Calculated properties

Within DFT-r2SCAN, TbFe2Al (#164) is found to have a unit cell volume of 403.9 Å³ and a number of atoms in the cell of 24.